Task: estimate the r2SCAN+rVV10 result for the magnesium indium nitride MgIn4N5 (space group No. 82).
Answer: total magnetic moment per formula unit 0.00 μB

Task: estimate the DFT (r2SCAN) result for YTiRuO6 (space group P21/c).
Answer: total magnetic moment per formula unit 0.00 μB

Task: estimate the DFT (r2SCAN) result for the iridium niobium vanadium oxide Ir2NbVO8 (space group No. 47) (remark: doubtful: the cell isn't fully relaxed; another spin order may be lower).
Answer: total magnetic moment per formula unit 0.53 μB

Task: estimate the DFT (r2SCAN) result for CsAg intermetallic (space group No. 198).
Answer: total magnetic moment per formula unit 0.00 μB

Q: What does r2SCAN+rVV10 give for HgTa2S4 (space group P1)?
A: The total magnetic moment per formula unit is 0.00 μB.

Q: What does DFT (PBEsol) give for niobium diantimonide (space group No. 12)?
A: The total magnetic moment per formula unit is 0.00 μB.

Q: What does DFT (r2SCAN) give for the scandium niobium boride ScNbB4 (space group No. 47)?
A: The total magnetic moment per formula unit is 0.00 μB.

Task: estimate the DFT (r2SCAN) result for Tl2Te (space group P63/mmc).
Answer: total magnetic moment per formula unit 0.00 μB